compound & space group & observed & method & r2SCAN gap without the coupling [eV] \\
\hline
SrGeOSe$_2$ & P2$_1$2$_1$2$_1$ & band gap = 3.16 eV (orthorhombic) & r²SCAN & 2.91 \\
K$_2$Al$_2$Si$_3$O$_{10}$ & Fdd2 & - & r²SCAN & 5.47 \\
Sr$_3$Ce$_2$ZrN$_6$ & C2/m & - & r²SCAN & 1.29 \\
(NH$_4$)$_4$P$_2$O$_7$ & C2/c & - & r²SCAN & 5.36 \\
Mg4ZnO5 & C2/m & - & r²SCAN & 4.35 \\
RbRa2AtO6 & R-3 & - & r²SCAN & 1.89 \\
CsInThCl6 & P-31c & - & r²SCAN & 3.91 \\
RbSrInCl$_6$ & P$\bar{3}$1c & - & r²SCAN & 4.52 \\
TlNbF$_6$ & R$\bar{3}$ & - & r²SCAN & 4.54 \\
ScTeCl & Pmmn & - & r²SCAN & 0.64 \\
Ir$_3$Si$_7$ & Im$\bar{3}$m & - & r²SCAN & 0.52 \\
CsLuSe$_2$ & P6$_3$/mmc & - & r²SCAN & 2.18 \\
BaYAgTe$_3$ & Cmcm & - & r²SCAN & 1.05 \\
Ba$_2$CdS$_2$F$_2$ & P$\bar{4}$m2 & - & r²SCAN & 2.78 \\
Rb4Ag2SbP & Amm2 & - & r²SCAN & 1.49 \\
LuSc$_2$N$_3$ & P$\bar{3}$m1 & - & r²SCAN & 0.22 \\